DFT results

Fe4CoNi15 in P4/mmm, -2% [110] uniaxial strain
functional: DFT (PBEsol)
average strain perpendicular to the loading direction: 0.558 %

FeNi6Ge in P4/mmm, +1.6% [001] uniaxial strain
functional: DFT (PBEsol)
average strain perpendicular to the loading direction: -0.566 %